Computed values

At the PBEsol level, Sc$_2$In$_2$C (R$\bar{3}$m, No. 166) shows a softest optical mode frequency at q = 0 (negative if unstable) of 40.61 cm^-1.
At the r2SCAN+U+rVV10 level, Cs₂WBr₂Cl₄ (I4/mmm, no. 139) shows a calculated energy gap of 1.61 eV.